[r2SCAN] LaP2 (space group Cc): electronic permittivity = 13.5, ionic permittivity = 8.89, refractive index = 3.68, birefringence = 0.086, reflectance below the gap = 0.328, electronic polarisability = 13.4 Å³ per formula unit
[vdW-DF-cx] Zr5Sn3 (space group P63/mcm, No. 193): volume = 22.2 Å³/atom